According to DFT-r2SCAN, SnGeC (P-1) has a largest local moment of 0.25 μB, a saturation magnetization of 0.00 T, a magnitude of the spin polarization at the Fermi level of 0.00 % and a lowest energy among non-FM spin configurations, referenced to FM of -4 meV per magnetic atom.